{"compound": "FeCo2PtNi4", "space_group": "Pmmm", "method": "r2SCAN", "cell volume (8 atoms) [Å³]": 91.62}
{"compound": "MnFe7", "space_group": "Im-3m", "method": "r2SCAN", "unit cell volume (Z = 2) [Å³]": 193.9, "volume per atom [Å³]": 12.12}
{"compound": "CrB-type NiB", "method": "r2SCAN+D3", "unit cell volume [Å³]": 62.32, "number of atoms in the cell": 8}
{"compound": "CdAuF5", "space_group": "P-1", "method": "HSE06", "unit cell volume (7 atoms) [Å³]": 122.9}